Computed values

We ran DFT-PBEsol on hexagonal NbBeSi (P6_3/mmc) and found that its PBEsol (∂P/∂T)_V at room temperature is 4.10 MPa/K.
We ran DFT-PBEsol on SrLaAlO4 (I4mm) and found that its PBEsol (∂P/∂T)_V at room temperature is 5.01 MPa/K.
When cubic PaHfMo2 (Fm-3m) is calculated with DFT-PBEsol, the PBEsol (∂P/∂T)_V at room temperature is 4.54 MPa/K and the absolute value of the mean linear thermal expansion coefficient at room temperature (PBEsol) is 9.1 ppm/K.
We ran DFT-PBEsol on hexagonal YbH2 (P-62m) and found that its PBEsol (∂P/∂T)_V at room temperature is 2.32 MPa/K.
We ran DFT-PBEsol on CaDyReH6 (F-43m) and found that its PBEsol (∂P/∂T)_V at room temperature is 3.65 MPa/K.
We ran DFT-PBEsol on rock-salt ZrN (Fm-3m) and found that its PBEsol (∂P/∂T)_V at room temperature is 5.03 MPa/K and its absolute value of the mean linear thermal expansion coefficient at room temperature (PBEsol) is 6.4 ppm/K.
We ran DFT-PBEsol on TmTl (Pm-3m) and found that its PBEsol (∂P/∂T)_V at room temperature is 3.34 MPa/K and its adiabatic temperature rise per unit pressure at room temperature (PBEsol) is 9.3 K/GPa.